DFT results

Q: What does SevenNet-0 (machine-learned potential) give for the Hf-Zr-Mn-Zn compound Hf5ZrMnZn5 [#44]?
A: The volume per atom is 17.8 Å^3/atom.